Computed values

| Formula | Symmetry | Case | Functional | Remark | Result |
|---|---|---|---|---|---|
| SnGe7Te8 | R3m | holes | r²SCAN with spin–orbit coupling | The undoped crystal's own electrons and holes change the coefficient by 10 μV/K or more up to 10¹⁸ per cm³ at 600 K and up to 10¹⁹ at 900 K, and the second set's often at heavier doping and lower temperature too. Those values hang on the gap, and on giving electrons and holes the same relaxation time. r2SCAN usually makes a gap too narrow. HSE06 gives these bands a gap of 0.53 eV | max. power factor/τ (T = 300 K) 18 ×10¹⁰ W/(m K² s); max. power factor/τ (T = 600 K) 47 ×10¹⁰ W/(m K² s); max. power factor/τ (T = 900 K) 70 ×10¹⁰ W/(m K² s) |
| potassium tin chloride (KSn2Cl5) | I4/mcm | electron carriers | r²SCAN with spin–orbit coupling | - | max. power factor/τ (T = 300 K) 10 ×10¹⁰ W/(m K² s); max. power factor/τ (T = 600 K) 27 ×10¹⁰ W/(m K² s); max. power factor/τ (T = 900 K) 42 ×10¹⁰ W/(m K² s) |
| tetragonal PbTiO3 | - | p-type transport | HSE06 with spin–orbit coupling | - | max. power factor/τ (T = 300 K) 6.7 ×10¹⁰ W/(m K² s); max. power factor/τ (T = 600 K) 18 ×10¹⁰ W/(m K² s); max. power factor/τ (T = 900 K) 33 ×10¹⁰ W/(m K² s) |
| F7 K3 Si1 | P4/mbm | p-type transport | r²SCAN with spin–orbit coupling | The holes are so heavy that they may hop rather than move in bands, which the calculation assumes | max. power factor/τ (T = 300 K) 15 ×10¹⁰ W/(m K² s); max. power factor/τ (T = 600 K) 14 ×10¹⁰ W/(m K² s); max. power factor/τ (T = 900 K) 12 ×10¹⁰ W/(m K² s) |
| SrCaSn | Pnma | electrons | HSE06 with spin–orbit coupling | - | (S²σ/τ)_max at T = 300 K subject to abs(S) ≥ 100 μV/K 4.0 ×10¹⁰ W/(m K² s) |
| iridium fluoride (IrF3) | R-3c | electron carriers | HSE06 with spin–orbit coupling | - | max. power factor/τ (T = 300 K) 35 ×10¹⁰ W/(m K² s); max. power factor/τ (T = 600 K) 59 ×10¹⁰ W/(m K² s); max. power factor/τ (T = 900 K) 70 ×10¹⁰ W/(m K² s) |
| CaAl2Si2-type BaCd2As2 | P-3m1 | holes | r²SCAN with spin–orbit coupling | The undoped crystal's own electrons and holes change the coefficient by 10 μV/K or more up to 10¹⁹ per cm³ at 900 K, and the second set's often at heavier doping and lower temperature too. Those values hang on the gap, and on giving electrons and holes the same relaxation time. r2SCAN usually makes a gap too narrow. HSE06 gives these bands a gap of 0.88 eV | max. power factor/τ (T = 300 K) 7.1 ×10¹⁰ W/(m K² s); max. power factor/τ (T = 600 K) 25 ×10¹⁰ W/(m K² s); max. power factor/τ (T = 900 K) 49 ×10¹⁰ W/(m K² s) |
| orthorhombic ZnGeN2 | - | electron carriers | HSE06 with spin–orbit coupling | - | max. power factor/τ (T = 300 K) 1.9 ×10¹⁰ W/(m K² s); max. power factor/τ (T = 600 K) 5.3 ×10¹⁰ W/(m K² s); max. power factor/τ (T = 900 K) 9.5 ×10¹⁰ W/(m K² s) |